Simulation summary

crystal & symmetry & system & method & remark & result \\
\hline
Mo2 S4 V1 & C2/c & - & DFT (r2SCAN) & - & Pugh ratio (K/G) 1.44; longitudinal acoustic velocity 6.07 km/s; speed of sound (transverse waves) 3.64 km/s; average elastic wave velocity v_m 4.03 km/s; Debye temperature T_D 470 K; minimum lattice thermal conductivity 1.1 W m-1 K-1 \\
Hf1 S3 Sn1 & P21/m & - & HSE06+D3 & - & net spin moment 0.00 μ_B/atom \\
cubic scandia & Ia-3 & oxygen–scandium divacancy (VO–VSc) & hybrid DFT (HSE06) & the host may rearrange around v_O–v_Sc(+2); shallow levels aren't counted & maximum stable charge 2 e \\
F5 Pd1 Y1 & P-1 & - & r2SCAN shifted to the HSE06 gap & - & zero-frequency electronic refractive index 1.54; electronic dielectric constant 2.36; real refractive index (589 nm) 1.55; long-wavelength birefringence 0.096; Δn at 589 nm 0.103; Abbe number (ν_d) 47 \\
amorphous 71MgO-22.6Al2O3-6.5Ta2O5 (mol%) & - & - & hybrid DFT (HSE06) & a learned potential made the glass & calculated band gap including tail states 5.09 eV \\
Ca1 La3 Mg5 & P4/nmm & - & DFT (r2SCAN) & the magnetic order is undecided & largest local moment 0.14 Bohr magnetons; μ_0M 0.01 T; Fermi-level spin polarization magnitude 2 % \\
B2 Cu2 S1 Se3 & C2 & T/K = 600 & DFT (r2SCAN) & - & lattice contribution to the thermal conductivity along a within one grain of size 100 nm 2.1 W m-1 K-1; b-axis lattice thermal conductivity of a single 100 nm grain 2.1 W m-1 K-1; κ_L ∥ c (within one 100 nm grain) 2.0 W m-1 K-1 \\
Fe3O5 & Cmcm & - & DFT (r2SCAN) & - & net spin moment 0.00 μ_B/atom \\